First-principles data

compound  space group  method  theoretical excess of the least direct gap over the band gap by G0W0, before the exciton [eV]
NaCl-type LiI  -  G0W0@r2SCAN  0.00
AgSbSO2F6  P21/c  G0W0@r2SCAN  0.08